Calculated properties

r²SCAN+rVV10 gives a Bi5Y6Te7(061) slab [C222] a work function φ of 4.24 eV.
HSE gives the (001) surface of UO2(OH)2 [Cmce] (ending in OH over O, from the bulk band edges) a surface IP of 8.19 eV.
HSE06 + SOC predicts that tetradymite-type Sb2Te2Se [R-3m] has an undoped Seebeck coefficient α at 600 K (scattering rate ∝ DOS) of -18 μV K⁻¹ and an undoped Seebeck coefficient α at 900 K (scattering rate ∝ DOS) of -20 μV K⁻¹.
r²SCAN gives Sc2Ir [Fd-3m] (remark: metallic, and in good metals electrons carry most of the heat) a bulk modulus divided by modulus of rigidity of 4.33, a longitudinal sound velocity of 4.45 km/s, a transverse speed of sound of 1.87 km/s, an average sound velocity of 2.12 km/s, a T_Debye of 235 K and a lower limit of lattice thermal conductivity of 0.63 W/mK.
r²SCAN predicts that Au substituting for Mg (site 2 of 5) in Mg15Mn [P-6m2] (1 in 30) (remark: doubtful) has a total spin moment ms of the cell of 7.689 μB.
r²SCAN+rVV10 predicts that two-layer MnPS4 (remark: this method failed a lab check: work of separation) has an energy per unit area required to separate the layers of 0.251 J m-2.
HSE gives Ni2Ti2GeSi [R3m] a calculated electronic band gap of 0.94 eV.
r²SCAN predicts that MnMo3B4 [Pm] has a molybdenum 4d occupation number per atom of 5.1, a centre of gravity of the occupied Mo 4d states with respect to the Fermi energy of -3.61 eV, a manganese 3d occupation number per atom of 5.6, a centre of gravity of the occupied Mn 3d states with respect to the Fermi energy of -2.90 eV, a boron 2p occupation number per atom of 2.5 and a centre of gravity of the occupied B 2p states with respect to the Fermi energy of -5.19 eV.
GGA-PBEsol predicts that CuCa [R-3m] has a ΔHf of -0.08 eV per atom.
r²SCAN+rVV10 and r²SCAN gives Hg3ZnS4 [P-43m] a stiffness coefficient c11 of 79.4 GPa, a stiffness coefficient c12 of 60.4 GPa and a stiffness coefficient c44 of 24.2 GPa.
r²SCAN gives Ni4VTi5 [Pmma] a ⟨V_Bader⟩(Ti) of 10.8 Å³, a ⟨V_Bader⟩(V) of 17.2 Å³ and a ⟨V_Bader⟩(Ni) of 16.6 Å³.
HSE predicts that carbon at an interstitial site (C_i) in amorphous lanthanum-oxygen (40 at.% La and 60 at.% O) (avg. over sites) (remark: this method failed its lab check; a learned potential made the glass) has a (2+/0) charge transition level above the VBM of 3.65 eV, a (2+/0) charge transition level below the CBM of 1.14 eV, a (−/3−) charge transition level above the VBM of 3.47 eV, a (−/3−) charge transition level below the CBM of 1.32 eV, a (2−/4−) charge transition level above the VBM of 3.60 eV and a (2−/4−) charge transition level below the CBM of 1.19 eV.
r²SCAN+rVV10 gives a PtSeS/MoTeS heterobilayer an interlayer binding energy of 16.25 meV Å⁻², an interlayer distance d of 3.29 angstrom and an interfacial dipole step ΔV of -0.022 eV.
r²SCAN predicts that SnIn4Au3Ba2 [P-4m2] has a R(450 nm) of 52 %, a R(550 nm) of 54 %, a R(633 nm) of 59 % and a R(650 nm) of 60 %.
a dielectric-dependent hybrid + SOC gives the junction between β-Al1.25In0.25Ga0.5O3 and β-Ga2O3, coherently strained to (−201)-oriented β-Al0.5Ga1.5O3 (remark: this method failed a lab check: barrier for holes) a VBO (β-Al1.25In0.25Ga0.5O3 relative to β-Ga2O3) of -0.094 eV.
r²SCAN predicts that W8Ru [I4/mmm] has a G of 143 GPa, a Young modulus of 374 GPa, a Poisson coefficient of 0.30, a ρ of 18.5 g/cc, an inverse volume compressibility of 317 GPa and an AU of 0.01.